CsBi3Se5 in Pnma, (100) surface
functional: r2SCAN+rVV10
γ_surf: 0.29 J m⁻²